Computed values

Ag₂GaSe₃ [Cc]
functional: r²SCAN+rVV10
E_hull: 70 meV/atom
cohesive energy Ec: 3.22 eV/atom
DOS at the Fermi level: 0.57 per eV per atom
band-structure Sommerfeld coefficient γ_band: 8.10 mJ/(mol K²)
density: 5.83 g/cm³

ZrSn [Pnma]
functional: r2SCAN
E_hull: 88 meV/atom
cohesive energy Ec: 4.98 eV/atom
DOS at the Fermi level: 0.20 per eV per atom
band-structure Sommerfeld coefficient γ_band: 0.96 mJ/(mol K²)
density: 7.58 g/cm³
ΔEf with SOC: -0.511 eV/atom

LaRh₂ZnSi [P4/nmm]
functional: r2SCAN
E_hull: 0.0 meV/atom
cohesive energy Ec: 5.14 eV/atom
DOS at the Fermi level: 0.34 per eV per atom
band-structure Sommerfeld coefficient γ_band: 4.05 mJ/(mol K²)
density: 8.14 g/cm³

Cr₂Se₃ [P-1]
functional: r2SCAN
E_hull: 12 meV/atom
cohesive energy Ec: 3.73 eV/atom
DOS at the Fermi level: 0.15 per eV per atom
band-structure Sommerfeld coefficient γ_band: 1.80 mJ/(mol K²)
density: 5.56 g/cm³
observed: Cr2Se3 (M (monoclinic, I2/m), C2/m): density 5.8 g/cm³; Cr2Se3 (phase not stated): cohesive energy 3.47 eV per atom (heats of formation)

Ni₃TeSe [P2₁/m]
functional: r2SCAN
E_hull: 61 meV/atom
cohesive energy Ec: 3.92 eV/atom
DOS at the Fermi level: 0.60 per eV per atom
band-structure Sommerfeld coefficient γ_band: 7.05 mJ/(mol K²)
density: 7.96 g/cm³
ΔEf with SOC: -0.159 eV/atom

NaLiRhCl₆ [P-31c]
functional: r2SCAN
E_hull: 45 meV/atom
cohesive energy Ec: 3.05 eV/atom
DOS at the Fermi level: 0.52 per eV per atom
band-structure Sommerfeld coefficient γ_band: 11.07 mJ/(mol K²)
density: 2.84 g/cm³

Sc₄TiN₄ [I4/m]
functional: r2SCAN
E_hull: 69 meV/atom
cohesive energy Ec: 6.32 eV/atom
DOS at the Fermi level: 0.34 per eV per atom
band-structure Sommerfeld coefficient γ_band: 7.29 mJ/(mol K²)
density: 4.26 g/cm³

SrPd₄Ga₈ [I4/mmm]
functional: r2SCAN
E_hull: 77 meV/atom
cohesive energy Ec: 3.66 eV/atom
DOS at the Fermi level: 0.32 per eV per atom
band-structure Sommerfeld coefficient γ_band: 9.9 mJ/(mol K²)
density: 8.19 g/cm³

ScCu₉Sn₂ [R-3m]
functional: r2SCAN
E_hull: 91 meV/atom
cohesive energy Ec: 3.86 eV/atom
DOS at the Fermi level: 0.50 per eV per atom
band-structure Sommerfeld coefficient γ_band: 14.0 mJ/(mol K²)
density: 8.31 g/cm³
ΔEf with SOC: -0.060 eV/atom

Mg₂RuPt₉ [P4/mmm]
functional: r2SCAN
E_hull: 16 meV/atom
cohesive energy Ec: 5.49 eV/atom
DOS at the Fermi level: 0.71 per eV per atom
band-structure Sommerfeld coefficient γ_band: 20.0 mJ/(mol K²)
density: 17.41 g/cm³
ΔEf with SOC: -0.397 eV/atom

HoCu2Si2 [I4/mmm]
functional: r2SCAN
E_hull: 0.0 meV/atom
DOS at the Fermi level: 0.22 per eV per atom
band-structure Sommerfeld coefficient γ_band: 2.65 mJ/(mol K²)
density: 7.52 g/cm³

Y₄NiCu₃ [Pmm2]
functional: r2SCAN
E_hull: 9 meV/atom
cohesive energy Ec: 4.38 eV/atom
DOS at the Fermi level: 0.71 per eV per atom
band-structure Sommerfeld coefficient γ_band: 13.36 mJ/(mol K²)
density: 5.94 g/cm³